Calculated properties

crystal; symmetry; expt.; method; result
V4Ru5Pd; P4/mmm; -; r2SCAN + spin-orbit coupling; "magnetic anisotropy energy density 0.011 MJ/m³; magneto-crystalline anisotropy energy E_MCA 0.0047 meV per magnetic atom; spin magnetisation 0.08 T"
F5MnRb2; No. 123; -; r2SCAN + spin-orbit coupling; "magnetic anisotropy energy density 0.72 MJ/m³; magneto-crystalline anisotropy energy E_MCA 0.68 meV per magnetic atom"
BaAg2CrSe4; I222; -; r2SCAN + spin-orbit coupling; "magnetic anisotropy energy density 0.15 MJ/m³; magneto-crystalline anisotropy energy E_MCA 0.19 meV per magnetic atom; spin magnetisation 0.11 T"
Ni3Pt2Cu2; C2/m; -; r2SCAN + spin-orbit coupling; "magnetic anisotropy energy density 3.68 MJ/m³; magneto-crystalline anisotropy energy E_MCA 0.66 meV per magnetic atom; anisotropy field 26 T; magnetic hardness parameter √(K/(μ₀M_s²)) 5.94; theoretical (BH)_max 26 kJ/m³; spin magnetisation 0.36 T"
Ge2MnRuSr; No. 119; -; r2SCAN + spin-orbit coupling; "magnetic anisotropy energy density 1.16 MJ/m³; magneto-crystalline anisotropy energy E_MCA 0.70 meV per magnetic atom; anisotropy field 8.3 T; magnetic hardness parameter √(K/(μ₀M_s²)) 3.45; theoretical (BH)_max 25 kJ/m³; spin magnetisation 0.35 T"
Ca3Ni8Sr; No. 160; -; r2SCAN + spin-orbit coupling; "magnetic anisotropy energy density 0.0090 MJ/m³; magneto-crystalline anisotropy energy E_MCA 0.0013 meV per magnetic atom; spin magnetisation 0.09 T"
As2Cr3O2Sr2; No. 139; -; r2SCAN + spin-orbit coupling; "magnetic anisotropy energy density 0.54 MJ/m³; magneto-crystalline anisotropy energy E_MCA 0.17 meV per magnetic atom"
AgCr2Pd9; No. 123; -; r2SCAN + spin-orbit coupling; "magnetic anisotropy energy density -0.31 MJ/m³; magneto-crystalline anisotropy energy E_MCA -0.17 meV per magnetic atom"
CoRuSnTi; No. 216; -; r2SCAN + spin-orbit coupling; "magnetic anisotropy energy density -0.19 MJ/m³; magneto-crystalline anisotropy energy E_MCA -0.071 meV per magnetic atom"
CrTe2Y6; No. 189; -; r2SCAN + spin-orbit coupling; magnetic anisotropy energy density -0.13 MJ/m³
NiPt; Pmmn; NiPt (disordered, Fm-3m): saturation moment per atom = 0.25 μB (disordered, vibrating sample magnetometer); r2SCAN + spin-orbit coupling; "magnetic anisotropy energy density 6.86 MJ/m³; magneto-crystalline anisotropy energy E_MCA 1.1 meV per magnetic atom; anisotropy field 31 T; magnetic hardness parameter √(K/(μ₀M_s²)) 5.22; theoretical (BH)_max 63 kJ/m³; spin magnetisation 0.56 T"
Co2Ga2Y; No. 129; -; r2SCAN + spin-orbit coupling; "magnetic anisotropy energy density -0.15 MJ/m³; magneto-crystalline anisotropy energy E_MCA -0.077 meV per magnetic atom"